| Crystal | Symmetry | System | Theory | Result |
|---|---|---|---|---|
| C10H10Ru | Pnma | +3% shear, axes [100] and [001] | LAK | computed minimum direct energy gap 3.980 eV |
| S2 Sb4 Se3 Te1 | Pm | same cell size and shape as In4S2Se3Te | HSE06+D3(BJ) | computed minimum direct energy gap 0.390 eV; median optical transition energy E_med 2.307 eV |